Simulation summary

HSE06 hybrid DFT gives F_O in Bi(HSeO3)(SeO3) (Cc) (4a position with (x, y, z) = (0.22, 0.33, 0.62)) (remark: further charges may be stable) an ε(−1/+1) − E_v of 2.71 eV and an E_c − ε(−1/+1) of 2.17 eV.

r2SCAN with HSE06 band edges predicts that V_Al in kyanite-type Al2GeO5 (site multiplicity 2, Wyckoff letter i, coordinates 0.04, 0.32, 0.3) (remark: further charges may be stable) has an ε(−3/−2) − E_v of 3.38 eV and an E_c − ε(−3/−2) of 2.66 eV.

r2SCAN with HSE06 band edges predicts that K_Ba in Na2Ba2UO2S4 (P-1) (remark: further charges may be stable) has an acceptor ionization energy (−1/0) of 0.72 eV and an E_c − ε(−1/0) of 1.84 eV.

DD-RSH-CAM predicts that C on As's site in ZnGeAsP (Cc) has an acceptor ionization energy (−1/0) of 0.03 eV and an E_c − ε(−1/0) of 1.66 eV.

HSE06 hybrid DFT predicts that Nb_Al in Al0.5N0.5 glass (site-averaged) (remark: this method failed its lab check in oxides; a learned potential made the glass; often metastable) has an acceptor ionization energy (−1/0) of 3.34 eV and an E_c − ε(−1/0) of 0.18 eV.

r2SCAN with HSE06 band edges predicts that H_i in Bi7Ta3O18 (P1) has an ε(−1/+1) − E_v of 2.73 eV and an E_c − ε(−1/+1) of 0.94 eV.

DD-RSH-CAM predicts that Ni_Ba in tetragonal BaTiO3 (P4mm) (remark: further charges may be stable; By its imaginary polar vibration the perfect crystal would distort at 0 K, and these numbers are for the undistorted form) has an ε(−2/0) − E_v of 3.56 eV and an E_c − ε(−2/0) of 0.78 eV.

r2SCAN+rVV10 with HSE06 band edges predicts that V_Zn in CsTmZnSe3 (Cmcm) (remark: further charges may be stable; 4f levels left out) has an ε(0/+2) − E_v of 0.18 eV, an E_c − ε(0/+2) of 2.89 eV, an ε(−2/−1) − E_v of 1.09 eV and an E_c − ε(−2/−1) of 1.97 eV.

r2SCAN+rVV10 with HSE06 band edges predicts that Cr_Ga in Ga4GeSb2Te (I-42m) has an acceptor ionization energy (−1/0) of 0.45 eV and an E_c − ε(−1/0) of 0.47 eV.

r2SCAN meta-GGA gives the Pt_Si–F_i center in diamond cubic Si (Fd-3m) (remark: at or just beyond a band edge in HSE06) an ε(−2/−1) − E_v of 0.99 eV.

HSE06 hybrid DFT gives H_N in Si0.4N0.4O0.2 glass (site-averaged) (remark: this method failed its lab check in oxides; a learned potential made the glass) an ε(+1/+2) − E_v of 1.59 eV, an E_c − ε(+1/+2) of 3.10 eV, an ε(0/+1) − E_v of 1.42 eV, a donor ionization energy (0/+1) of 3.26 eV, an acceptor ionization energy (−1/0) of 3.79 eV and an E_c − ε(−1/0) of 0.90 eV.

r2SCAN meta-GGA predicts that the Ti_Al–Y_Al center in corundum (Al2O3) has an ε(+1/+2) − E_v of -0.42 eV, an ε(0/+1) − E_v of 3.73 eV, an acceptor ionization energy (−1/0) of 5.27 eV and an ε(−2/−1) − E_v of 7.05 eV.